DFT results

[HSE06 hybrid DFT] ZrTaW2Ge2 in P4mm, no. 99: frequency of the lowest Γ-point optical mode (negative values denote imaginary frequencies) = 86.06 1/cm
[DFT (PBEsol)] Mg5SSe4 in I4/mmm, -1.5% biaxial strain in the (001) plane: frequency of the lowest Γ-point optical mode (negative values denote imaginary frequencies) = 64.37 1/cm, direction-averaged optical dielectric constant = 6.382, long-wavelength index of refraction (isotropic average) = 2.526, extraordinary minus ordinary refractive index = 0.007
[HSE06 hybrid DFT] CoB in Pnma, no. 62: frequency of the lowest Γ-point optical mode (negative values denote imaginary frequencies) = 197.1 1/cm
[DFT (PBEsol)] Ti2Pd2LiAg in Amm2, no. 38: frequency of the lowest Γ-point optical mode (negative values denote imaginary frequencies) = -40.37 1/cm